Simulation summary

Calculations on NiSrSi in P2$_1$/c with r2SCAN meta-GGA (remark: metallic, and in good metals electrons carry most of the heat) yield a ratio of bulk to shear moduli (K/G) of 1.77, a P-wave velocity V$_P$ of 4.51 km s⁻¹, a transverse wave speed c$_T$ of 2.56 km s⁻¹, an average sound velocity of 2.85 km s⁻¹, a Debye temp. of 306 K and a theoretical minimum κ$_L$ of 0.70 W/m·K.
Calculations on BeKRbH$_4$ in Cmcm with r2SCAN meta-GGA yield an effective mass of electrons along the crystallographic a axis of 0.56 m_0, an effective electron mass in the c direction of 0.71 m_0 and an electron effective mass along [010] of 1.2 m_0.
Calculations on La2BiCuS5 in Pnma with HSE06 + SOC yield a Seebeck tensor component S$_{aa}$ at 900 K without doping of 350 μV K⁻¹, a thermopower S (undoped, b direction, 900 K) of -554 μV K⁻¹ and a thermopower S (undoped, c direction, 900 K) of 324 μV K⁻¹.
Calculations on p-type conduction in cadmium(II) sulfide (CdS) in R3m with r²SCAN + SOC yield a largest ratio of power factor to scattering time at 300 K of 12 ×10¹⁰ W/(m K² s), a largest ratio of power factor to scattering time at 600 K of 32 ×10¹⁰ W/(m K² s) and a largest ratio of power factor to scattering time at 900 K of 53 ×10¹⁰ W/(m K² s).